DFT results

formula, symmetry, functional, result
Ba3MgS3Cl2, P63/mcm, "r2SCAN+rVV10, harmonic", edge wavenumber ratio ν_high/ν_low for the first gap in the r2SCAN lattice vibration spectrum (1 in the absence of a gap) 1; DFT-r2SCAN zero point energy 28.2 meV per atom; r2SCAN phonon entropy S_ph(298 K) 328.5 J/(mol K)
Li2PtGa, F-43m, PET-OMAD-S (machine-learned potential), lowest zone-center optical phonon frequency (negative if imaginary) 153.6 cm^-1; directionally averaged linear coefficient of thermal expansion (CTE) at 300 K 16.64 ×10⁻⁶ K⁻¹; Grüneisen parameter at 300 K 1.609; heat capacity at 300 K under constant pressure 89.36 J/(mol K); standard entropy at 298.15 K 114.24 J/(mol K)